{"compound": "tetragonal TaCo2Cu", "space_group": "P4/mmm, #123", "method": "SevenNet-l3i5 (machine-learned potential)", "volume per atom [Å^3/atom]": 12.5}
{"compound": "tetragonal AgGa2AsSe2", "space_group": "I-4m2, #119", "system": "Si at the Ga position, in the growth that favours it most", "method": "r²SCAN+rVV10 with HSE06 band edges", "formation energy at the VBM for charge state +1 [eV]": 0.07, "formation energy at the VBM for charge state 0 [eV]": 0.97, "formation energy at the VBM for charge state -1 [eV]": 2.67}
{"compound": "monoclinic Tb2Cu(SO4)2(OH)4", "space_group": "P2_1/c, #14", "method": "DFT-r2SCAN", "averaged Tb self-IFC [N/m]": 224, "averaged Cu self-IFC [N/m]": 242, "averaged H self-IFC [N/m]": 277, "averaged S self-IFC [N/m]": 1246, "averaged O self-IFC [N/m]": 379}
{"compound": "orthorhombic BeAl2SiN4", "space_group": "Pmn2_1, #31", "system": "Co in an interstitial position", "method": "r²SCAN, against HSE06's band edges", "donor ionisation energy (E_C − E_D) [eV]": 2.64, "acceptor level above the VBM [eV]": 4.48, "energy separation between the deepest defect level and the nearest band edge [eV]": 2.64}